compound & space group & functional & net moment [μB/formula unit] \\
\hline
VBa$_{2}$O$_{4}$ & I4/mmm & r2SCAN+U+rVV10 & 0.00 \\